DFT results

Task: estimate the BEEF-vdW result for HfS (I4$_{1}$md) ((001)-plane biaxial strain: -2%).
Answer: volume per atom 16.8 Å3/atom

Task: estimate the DFT-r2SCAN result for a pair of Sb_Zn and Zn_Sb antisite defects in 6H-perovskite Ba$_{3}$ZnSb$_{2}$O$_{9}$ (charge: 0).
Answer: energy cost of swapping two nearby atoms 1.55 eV